First-principles data

* LiHo3Ge2O8F2 (C2/c), V(F) center: r2SCAN with HSE06 band edges (remark: further charges may be stable; 4f levels left out) (0/1+) charge transition level above the VBM 4.90 eV, (0/1+) charge transition level below the CBM 1.28 eV, (1−/0) charge transition level above the VBM 5.79 eV, (1−/0) charge transition level below the CBM 0.39 eV
* CoSbSe (P213), Sb-121 Moessbauer spectrometry: r2SCAN δ(Sb) relative to InSb -0.91 mm/s, signed quadrupole coupling constant (QCC) of Sb -17.06 mm/s, electric field gradient (EFG) Vzz at antimony nuclei 38.9 ×10²¹ V/m², Sb quadrupolar asymmetry parameter ηQ 0.00
* MoSeTe, two-dimensional crystal: r2SCAN (remark: doubtful) ionization energy 4.95 eV
* YCuSe2 (P-421m): r2SCAN mn* parallel to the (001) plane 0.48 mₑ, electron m* (∥ c) 0.27 mₑ